Computed values

Calculations on cubic CuTlFr2Br6 [Fm-3m] with HSE06 hybrid DFT yield a calculated band-gap energy of 0.0 eV.
With r2SCAN meta-GGA, we obtain for Y2IrP [Amm2] an electric field gradient (EFG) Vzz at phosphorus nuclei of -3.80 ×10²¹ V/m² and an EFG asymmetry parameter η at the P site of 0.43.
With r²SCAN+rVV10, we obtain for SbN [Pnma] (no spin) a volume per atom of 19 Å3/atom.
Calculations on a GaN channel with an a-La0.8P0.2O1.7 dielectric with r2SCAN meta-GGA (remark: a learned potential made the glass) yield a density of the dielectric of 5.47 g/cm3 and an ε_inf (insulator) of 3.67.
Calculations on rhombohedral FeLiF6 [R-3] (+3.6% shear strain between [0001] and [11-20]) with MS-PBEl yield a maximum site-projected spin moment of 2.307 μB.
With r2SCAN meta-GGA, we obtain for Hf5BN4 [I4/m] an rms atomic displacement of hafnium per Cartesian direction at 298 K of 0.052 Å, an rms atomic displacement of boron per Cartesian direction at 298 K of 0.058 Å and an rms atomic displacement of nitrogen per Cartesian direction at 298 K of 0.061 Å.
With HSE06 hybrid DFT, we obtain for Na substituting for Nb in ilmenite-type LiNbO3 [R-3] (1 in 8) a calculated max. energy gap near EF of 2.334 eV, a calculated occupied-unoccupied gap of 0.000 eV, a net spin magnetization integrated over the cell of 4 μB and a maximum site-projected spin moment of 0.890 μB. Measurements on undoped LiNbO3 (trigonal, R3c) find a band gap of 4.2 eV (single crystal).
Calculations on trigonal Mo6Ta2Ti [P-31m] with r2SCAN meta-GGA yield a reflectivity for light of wavelength 450 nm of 58 %, a reflectivity for light of wavelength 550 nm of 57 %, a reflectivity for light of wavelength 633 nm of 60 % and a reflectivity for light of wavelength 650 nm of 61 %.
Calculations on As on S's site in Bi3In4S10 [P-1] (site 2i at 0.37 0.52 0.9, in the growth that favours it most) with r²SCAN with HSE06 band edges yield a midgap formation energy of 0.38 eV.
With r²SCAN+U, we obtain for monoclinic TaCoLaBaO6 [Cm] an electric field gradient (EFG) Vzz at tantalum nuclei of -3.51 ×10²¹ V/m², an EFG asymmetry parameter η at the Ta site of 0.40, an unsigned quadrupole coupling constant (QCC) of Ta of 269 MHz and a maximum tantalum nuclear quadrupole resonance (NQR) frequency of 56.7 MHz.
Calculations on cubic CmPd3 [Pm-3m] with v2-sregTM yield an electronic density of states near the Fermi level (within about 0.4 eV) of 0.528 states/eV per atom and a maximum site-projected spin moment of 6.684 μB.
Calculations on the Cl_S–V_Zn complex in zinc-blende ZnS [F-43m] with HSE06 hybrid DFT yield a metastable charge-state transition level (-/0) referenced to the VBM of 0.50 eV and a metastable charge-state transition level (-/0) under the CBM of 2.88 eV.
With r2SCAN meta-GGA, we obtain for cubic AlTlF6 [Fm-3m] a volume per atom of 15 Å3/atom.
Calculations on monoclinic SnCu2BaS4 [C2] with r2SCAN meta-GGA yield an effective mass of electrons along the crystallographic b axis of 0.27 m_0, an electron effective mass along an axis tilted 4 degrees from [10−1] of 0.33 m_0 and an electron effective mass along an axis tilted 23 degrees from [101] of 0.59 m_0.
Calculations on Mg15In [P-6m2] with r2SCAN meta-GGA yield an In 5s orbital occupancy per atom of 1.7, a centroid of the occupied In 5s PDOS (EF = 0) of -5.72 eV, an In 5p orbital occupancy per atom of 3.7 and a centroid of the occupied In 5p PDOS (EF = 0) of -2.77 eV.
Calculations on the (11-3) surface of Sr2LaSbO6 [P21/c] with r2SCAN meta-GGA yield an E_surf of 1.1 J m⁻².